Simulation summary

According to r2SCAN, Lu2Nb2O7 (Fd-3m, #227) has a quadrupole coupling size (Nb) of 32.7 MHz and a highest NQR line (Nb) of 5.28 MHz.